Simulation summary

WAlCrN3 (R32) was studied in DFT-LDA, where its unit-cell volume (hexagonal axes, 36 atoms) equals 313.7 Å³.

Au4Sn3Sb (I4/mmm) was studied in r2SCAN meta-GGA, where its unit-cell volume equals 369.0 Å³ and its number of atoms in the cell equals 16.

Within r2SCAN+D3(BJ), AlSI (P21/m) is found to have a unit-cell volume (6 atoms) of 181.7 Å³.

Within r2SCAN meta-GGA, IrSiGe (Pmn21) is found to have a unit-cell volume (6 atoms) of 98.08 Å³.

Within DFT (PBEsol), MnCN2 (manganese carbodiimide) (P63/mmc) (remark: not the ground state) is found to have a unit-cell volume (8 atoms) of 89.00 Å³.

Within DFT (PBE), CdHgZnS3 (Cm) is found to have a unit-cell volume of 290.6 Å³, a number of formula units Z of 2 and a volume per atom of 24.22 Å³.

Within r2SCAN meta-GGA, Ir4Pt5 (I4/mmm) is found to have a unit-cell volume of 267.0 Å³ and a number of formula units Z of 2.

ordered W0.5Mo0.5Te2 (Pmn21) was studied in PBE+D3(BJ), where its unit-cell volume equals 294.1 Å³, its number of atoms in the cell equals 12 and its volume per atom equals 24.51 Å³.

Within DFT (PBEsol), Eu2O2(SO4) (europium oxysulfate) (C2/c) is found to have a unit-cell volume (Z = 4) of 440.3 Å³ and a volume per atom of 12.23 Å³.

Within r2SCAN meta-GGA, Rb2ZnH4 (Pnma) is found to have a unit-cell volume of 515.2 Å³ and a number of formula units Z of 4.

HfV2H4 (I41/a) was studied in r2SCAN meta-GGA, where its unit-cell volume equals 226.8 Å³ and its number of formula units Z equals 4.

K6MnS4 (P63mc) was studied in r2SCAN+rVV10, where its unit-cell volume equals 632.3 Å³, its number of atoms in the cell equals 22 and its volume per atom equals 28.74 Å³.

Within r2SCAN+rVV10, Cs2LaPrSe4 (P2/m) is found to have a unit-cell volume of 281.9 Å³ and a number of atoms in the cell of 8.

zircon-type scandium vanadate (I41/amd) was studied in r2SCAN meta-GGA, where its unit-cell volume equals 281.3 Å³ and its number of formula units Z equals 4.

Sc2CoCu2 (I4/mmm) was studied in r2SCAN meta-GGA, where its unit-cell volume (Z = 2) equals 151.4 Å³.

ScIn9 (C2/m) was studied in r2SCAN meta-GGA, where its unit-cell volume equals 500.6 Å³ and its number of atoms in the cell equals 20.

brucite Mg(OH)2 (P-3m1) was studied in PET-OMat (a learned potential that was trained on PBE), at its own relaxed structure and not DFT's, where its unit-cell volume (Z = 1) equals 42.25 Å³.

PbHg4F6 (P4/nmm) was studied in r2SCAN meta-GGA, where its unit-cell volume equals 394.5 Å³, its number of formula units Z equals 2 and its volume per atom equals 17.93 Å³.

HgZnTe2 (P3m1) was studied in PET-OMAD-S (machine-learned potential), where its unit-cell volume equals 250.1 Å³ and its number of formula units Z equals 2.

Zn5O8H8Br6 (P-1) was studied in r2SCAN+rVV10, where its unit-cell volume (27 atoms) equals 387.4 Å³.

Within MACE-MPA-0 (machine-learned potential), ordered AgTe0.5S0.5 (Cmc21) is found to have a unit-cell volume of 413.4 Å³ and a number of atoms in the cell of 16.

Within r2SCAN+rVV10, RaI2 (radium iodide) (Pnma) is found to have a unit-cell volume of 531.8 Å³ and a number of atoms in the cell of 12.

Au14InAl (Amm2) was studied in r2SCAN meta-GGA, where its unit-cell volume equals 564.5 Å³, its number of formula units Z equals 2 and its volume per atom equals 17.64 Å³.

Within DFT (PBEsol), Na2InBiCl6 (R3) is found to have a unit-cell volume (hexagonal axes, 30 atoms) of 856.1 Å³ and a volume per atom of 28.54 Å³.